{"compound": "Cu4SnGe", "space_group": "Cmcm", "system": "119Sn Mössbauer spectrum", "method": "DFT-r2SCAN", "chemical isomer shift of tin relative to SnO2 or CaSnO3 [mm/s]": 2.01, "QS(Sn) [mm/s]": 1.23, "electric field gradient (EFG) Vzz at tin nuclei [×10²¹ V/m²]": -14.8, "η of the EFG at Sn": 0.12}